Within DFT (r2SCAN), Sc11Pt4Al9 in Cmmm, #65 is found to have a unit cell volume of 911.5 Å³ and a number of formula units Z of 2.

rock-salt magnesium selenide was studied in LAK, where its cell volume V equals 166.0 Å³ and its number of formula units Z equals 4.